First-principles data

Crystal  Symmetry  Case  Method  Volume [Å³/atom]
tetragonal Ti2Nb2WRu3  P4mm, tetragonal  P4mm-type order, 17% pairs of dissimilar atoms  MACE-MPA-0 (machine-learned potential)  15.7
Heusler MgNi2In  -  -  revTPSS  14.1